Calculated properties

[r2SCAN+rVV10 shifted to the HSE06 gap] Tl3Ca2Cl7 (Cmmm, #65): n(0) = 1.88, high-frequency relative permittivity = 3.54, refractive index at 589 nm = 1.93, optical anisotropy Δn in the long-wavelength limit = 0.026, Δn(589 nm) = 0.029, νd = 25